Simulation summary

crystal & symmetry & case & theory & result \\
\hline
Ti$_4$CTe$_5$ & C2/m & - & r2SCAN+rVV10 & N(E$_F$) with SOC 0.51 per eV per atom \\
Cu$_4$SnSiS$_6$ & Cm & -2.4% biaxial strain in the (001) plane & PET-OMat-S (machine-learned potential) & minimum optical phonon frequency ω$_{min}$ at the Γ point (imaginary modes negative) 59.02 cm-1 \\